Cs2NpSe2Br2 (space group I4/mmm, No. 139) by r2SCAN+rVV10 → total spin moment per formula unit 0.00 μB
ScNi2P (space group Pnma, No. 62) by GGA-PBE → total spin moment per formula unit 0.00 μB
NiZnSn2O6 (space group R3, No. 146) by AM05 (remark: another spin order may be lower) → total spin moment per formula unit 2.03 μB
WSbO5F (space group Cc, No. 9) by r²SCAN → total spin moment per formula unit 0.00 μB
Mn3CoAl4 (space group P4/mmm, No. 123) by r²SCAN → total spin moment per formula unit 7.87 μB
Ca6FeN5 (space group P6_3/mcm, No. 193) by r²SCAN (remark: the magnetic order is undecided) → total spin moment per formula unit 0.00 μB
Fe3Te4 (space group C2/c, No. 15) by r²SCAN → total spin moment per formula unit 0.00 μB
NaIrGe (space group P4/nmm, No. 129) by r²SCAN → total spin moment per formula unit 0.00 μB
IrCo6 (space group R-3m, No. 166) by r²SCAN → total spin moment per formula unit 11.97 μB
La8As3NS3 (space group R-3m, No. 166) by r2SCAN+rVV10 → total spin moment per formula unit 1.28 μB
hexagonal BaZrSe3 (space group P6_3/mmc, No. 194) by rev-vdW-DF2 → total spin moment per formula unit 0.00 μB
HfZr4N4 (space group C2/m, No. 12) by r2SCAN+rVV10 → total spin moment per formula unit 0.00 μB